First-principles data

Li1 P1 Sr1 (P6₃/mmc) | r²SCAN+rVV10 | bulk modulus B0: 49 GPa
BaCuIn2Sn (I4mm) | r²SCAN | stiffness matrix element C11: 78.1 GPa | stiffness matrix element C12: 28.2 GPa | stiffness matrix element C13: 41.0 GPa | stiffness matrix element C33: 70.2 GPa | stiffness matrix element C44: 33.9 GPa | stiffness matrix element C66: 31.9 GPa